DFT results

| formula | space group | case | method | remark | result |
|---|---|---|---|---|---|
| trigonal PbInGaF$_{6}$ | P312, no. 149 | - | r²SCAN | - | ab-plane effective electron mass 4.7 m_0; c-axis electron effective mass 0.86 m_0 |
| Li2Pt(IO3)6 | P3 | Li vacancy, site 1b at 1/3 2/3 0.45 | r2SCAN with HSE06 band edges | further charges may be stable | number of unpaired spins in charge state 0 1; number of unpaired spins in charge state -1 0.00 |
| RhBr3 | C2/m | at 600 K | r2SCAN+rVV10 | - | lattice thermal conductivity κ$_{L}$ 2.5 W/mK; lattice thermal conductivity without isotope scattering 2.5 W/mK; lattice thermal conductivity including grain-boundary scattering (100 nm grains) 1.9 W/mK; lattice thermal diffusivity α$_{L}$ 1.6 mm²/s; volumetric specific heat at constant volume 1.58 MJ/(m³ K); anharmonic phonon linewidth as a percentage of phonon frequency (weighted by heat capacity) 2.0 |
| monoclinic GeCl$_{2}$ | C2/c, no. 15 | - | HSE06 | - | calculated lowest direct bandgap 2.96 eV; calculated band gap including spin-orbit coupling 2.95 eV |
| Ba2AuAs | Fm-3m | - | r²SCAN | - | calculated band gap E$_{g}$ 0.83 eV |
| rhombohedral La$_{3}$ZrAl$_{8}$ | R3m, no. 160 | - | r²SCAN | - | ΔH$_{f}$ -0.49 eV per atom |
| BaBe2Si2O7 | Pmn21 | - | r²SCAN | - | magnitude of the Be quadrupole coupling constant 0.294 MHz; highest ν$_{NQR}$(Be) 0.152 MHz; EFG V$_{zz}$ (Si) 2.40 ×10²¹ V/m²; EFG asymmetry parameter η at the Si site 0.52 |
| monoclinic CsVH$_{2}$Cl$_{8}$ | C2/m, no. 12 | - | HSE06 | - | calculated band gap E$_{g}$ 1.81 eV |
| orthorhombic Ba$_{4}$MgSi$_{2}$N$_{6}$ | Fddd, no. 70 | $\mathrm{Si_{Mg}}$ center, at the allowed chemical potentials that minimize its formation energy | r2SCAN with HSE06 band edges | further charges may be stable | ΔH$_{f}$ (E$_{F}$ = E$_{VBM}$ + E$_{g}$/2) 2.01 eV |
| monoclinic InAlSe$_{2}$ | C2/c, no. 15 | - | PBEsol | - | cell length a 10.10 angstrom; unit-cell edge length b 8.112 angstrom; unit-cell parameter c 6.169 angstrom; density 4.949 g/cm3; avg. NN distance r$_{NN}$ 2.586 angstrom; conventional unit-cell parameter β 127.3 ° |
| tetragonal Pd$_{2}$Ni$_{4}$ZnCd$_{5}$ | I4/mmm, no. 139 | - | SevenNet-0 (machine-learned potential) | - | bulk modulus B$_{0}$ 121 GPa |
| hexagonal LaZrCu$_{2}$Ga$_{2}$ | P$\bar{6}$m2, no. 187 | - | PET-MAD-S 1.6 (machine-learned potential) | - | bulk modulus B$_{0}$ 84 GPa |
| Ge-I | - | $\mathrm{S_{Ge}}$–$\mathrm{Al_{Ge}}$ | HSE06 | - | spin magnetic moment in the +1 charge state 0 Bohr magnetons; spin magnetic moment in the 0 charge state 1 Bohr magnetons; spin magnetic moment in the -1 charge state 0 Bohr magnetons |
| Pd2Sb | Cmc21 | - | r²SCAN | - | second-order elastic constant C$_{44}$ 43.9 GPa; second-order elastic constant C$_{55}$ 52.2 GPa; second-order elastic constant C$_{66}$ 49.9 GPa |
| C₁₅H₁₀AgN₅O₄ | P2₁ | - | r2SCAN+rVV10 | - | effective mass of electrons 7.10 m_0 |
| amorphous Sb44Se56 | - | - | r2SCAN with HSE06's shift | a learned potential made the glass | refractive index at 1550 nm 3.489 |
| V1.75Mn0.25O5 | Pmmn | random alloy | r2SCAN+rVV10 | - | ΔH$_{f}$ -2.35 eV per atom |
| C2MgN2Se2 | P21/c | at 4.5 GPa | PET-OMAD-S+D3(BJ) (machine-learned potential) | - | atomic volume 15.3 Å³ per atom |
| rhombohedral KCaBr$_{3}$ | R$\bar{3}$, no. 148 | - | LDA | doubtful: it includes the strain energy of another functional's geometry | ΔH$_{f}$ -2.20 eV per atom |
| monoclinic Sr$_{2}$AgAu$_{3}$ | Cm, no. 8 | - | r²SCAN | - | small-sphere absorption in water over the 400–700 nm range 26 μm²/μm³; small-sphere absorption in water over the 700–1350 nm range 11 μm²/μm³ |
| trigonal BaIrSbO$_{6}$ | P312, no. 149 | - | r²SCAN | - | Pugh's ratio B/G 2.52; longitudinal elastic wave velocity (v$_{l}$) 4.76 km/s; shear sound velocity 2.42 km/s; mean sound velocity v$_{m}$ 2.72 km/s; Debye characteristic temperature 324 K; κ$_{min}$ 0.86 W/mK |
| rhombohedral Au$_{6}$Ga | R$\bar{3}$, no. 148 | - | r²SCAN | elastically unstable | second-order elastic constant C$_{15}$ -9.4 GPa |
| tetragonal SrCuIn$_{5}$ | I4/mmm, no. 139 | - | r²SCAN | - | ΔH$_{f}$ -0.29 eV per atom |
| amorphous Sc$_{2}$O$_{3}$ | - | $\mathrm{Si_{Sc}}$ center, mean across sites | HSE06 | this method failed its lab check; a learned potential made the glass; only 1 of 6 sites gave a value | effective on-site correlation energy U at charge 0 -1.38 eV |